DFT results

FeBr2 (iron dibromide) in Pnnm by r²SCAN+U+rVV10 → magnetic moment per formula unit 0.00 μB
RbNaCaLu4O8 in Cmc21 by DFT-r2SCAN → magnetic moment per formula unit 0.00 μB
Y2Nb3N in P4/nmm by DFT-r2SCAN (remark: the magnetic order is undecided) → magnetic moment per formula unit 0.25 μB
NpP in Pm-3m by LDA+SOC (remark: another spin order may be lower) → magnetic moment per formula unit 3.15 μB